When B3 beryllium selenide is calculated with r²SCAN+rVV10, the cell volume is 137.0 Å³ and the number of atoms in the cell is 8.

When tetragonal Rb4Ti3F13 in I-4 is calculated with r²SCAN+U, the volume of the conventional unit cell (40 atoms) is 684.4 Å³.